Simulation summary

Calculations on TaBiO₂F₄ in I4̄m2 with DFT (r2SCAN) yield a net magnetic moment of 0.00 μB per formula unit.
With hybrid DFT (HSE06), we obtain for Tb2SnSe4 in P2/m (remark: 4f moments left out) a net magnetic moment of 0.00 μB per formula unit.